Calculated properties

Task: estimate the OFR2 result for a K-for-Ba substitution (K_Ba) in BaMg2Si2 (barium magnesium silicide) [I4/mmm] (1 out of 5).
Answer: electronic density of states near the Fermi level (within about 0.4 eV) 0.234 states/eV per atom

Q: What does DFT (PBEsol) give for MgVGaO4 (magnesium vanadium gallium oxide) [Imma]?
A: The electronic density of states near the Fermi level (within about 0.4 eV) is 0.367 states/eV per atom, the spin polarisation near the Fermi level is 90.84 % and the maximum local spin moment is 1.548 Bohr magnetons.

Task: estimate the optB88-vdW result for α-HgNa (1 GPa).
Answer: electronic density of states near the Fermi level (within about 0.4 eV) 0.374 states/eV per atom

Task: estimate the HSEsol result for a neutral interstitial C atom (C_i) in Ti3Ta2Ge3 (titanium tantalum germanide) [P63/mcm] (periodic cell with 32 atoms).
Answer: electronic density of states near the Fermi level (within about 0.4 eV) 0.432 states/eV per atom

Task: estimate the SOGGA result for a Si-for-Al substitution (Si_Al) (next to 6 Al and 8 Cu) in Co-Cu-Al compound CoCu3Al4 [P4/mmm] (1 out of 16).
Answer: electronic density of states near the Fermi level (within about 0.4 eV) 0.313 states/eV per atom, spin polarisation near the Fermi level -7.43 %, cell spin magnetic moment 1.415 Bohr magnetons and maximum local spin moment 0.404 Bohr magnetons

Task: estimate the HSE03+SOC result for TaPtGe [Pnma].
Answer: electronic density of states near the Fermi level (within about 0.4 eV) 0.430 states/eV per atom

Q: What does DFT (PBEsol) give for the neutral Ni vacancy (V_Ni) in Sr-Ca-La-Ni compound SrCa2LaNi [P4/mmm] (periodic cell with 30 atoms)?
A: The electronic density of states near the Fermi level (within about 0.4 eV) is 1.004 states/eV per atom.

Q: What does AM05 give for Mg6NSi2 [Fm-3m]?
A: The electronic density of states near the Fermi level (within about 0.4 eV) is 0.347 states/eV per atom.

Task: estimate the HSE06 hybrid DFT result for TaWRh4Ni2 [Amm2].
Answer: electronic density of states near the Fermi level (within about 0.4 eV) 0.434 states/eV per atom

Task: estimate the DFT-LDA result for the Zr-V-Ir compound Zr2V3Ir [P63/mmc].
Answer: electronic density of states near the Fermi level (within about 0.4 eV) 1.087 states/eV per atom

Q: What does rev-vdW-DF2 give for Ge3Sc2Se3Te3 [R3m] (+2.4% equibiaxial strain in (0001))?
A: The electronic density of states near the Fermi level (within about 0.4 eV) is 0.282 states/eV per atom, the ΔE vs. the undeformed cell is 8.054 meV atom⁻¹ and the ⟨σ_∥⟩ (tension positive) is 1.985 GPa.

Task: estimate the mBEEF result for Y4In5Se3 (yttrium indium selenide) [C2/m].
Answer: electronic density of states near the Fermi level (within about 0.4 eV) 0.384 states/eV per atom

Q: What does DFT (PBEsol) give for BBa2Ir2Sn2 [C2/m]?
A: The electronic density of states near the Fermi level (within about 0.4 eV) is 0.434 states/eV per atom.

Task: estimate the r2SCAN+rVV10 result for the Zr-Cr-Ir-Au compound Zr6Cr3Ir2Au [Cmmm].
Answer: electronic density of states near the Fermi level (within about 0.4 eV) 0.683 states/eV per atom, spin polarisation near the Fermi level -39.42 % and maximum local spin moment 2.607 Bohr magnetons

Q: What does r2SCAN+D3(BJ) give for the neutral Si vacancy (V_Si) in Ca3CuIn3Si2 (calcium copper indium silicide) [P31m] (periodic cell with 27 atoms)?
A: The electronic density of states near the Fermi level (within about 0.4 eV) is 0.259 states/eV per atom.

Q: What does HISS give for a neutral Mg-on-Sn antisite in MgPt6Sn [P4/mmm] (32-atom cell)?
A: The electronic density of states near the Fermi level (within about 0.4 eV) is 0.506 states/eV per atom.